Simulation summary

the study of adsorption in HSE06+D4 (starting from r²SCAN's structures) gives the (010) surface of TaW [Cmmm] an O* adsorption energy ΔE_ads (hybrid DFT, HSE06+D4) of -2.38 eV.